Mg₂TiGeO₆ in R3, no. 146; MACE-MPA-0 (machine-learned potential); unit cell volume (hexagonal axes, Z = 3): 308.4 Å³; volume per atom: 10.28 Å³
K₂AgI₃ in P3̄m1, no. 164; r2SCAN; volume of the conventional unit cell: 229.4 Å³; number of atoms in the cell: 6